Simulation summary

ordered W0.8Mo0.2S1.2Te0.8 in Cm, no. 8, two-dimensional crystal, 1 monolayer by rVV10 => energy of cleavage 0.43 J/m^2